Simulation summary

crystal	symmetry	functional	result
Zr2PtNiGe2 (zirconium platinum nickel germanide)	R3m, no. 160	r2SCAN	volume of the unit cell (hexagonal axes) 327.7 Å³; number of atoms in the cell 18
LaBiIn2S6 (lanthanum bismuth indium sulfide)	Pmn2_1, no. 31	r2SCAN+rVV10	unit cell volume (20 atoms) 477.2 Å³
AsPSe3Y4	P-6m2, no. 187	TPSS	conventional cell volume (9 atoms) 248.4 Å³
Y2ZnGe	C2/m	vdW-DF3-opt1	unit cell volume 172.3 Å³; number of atoms in the cell 8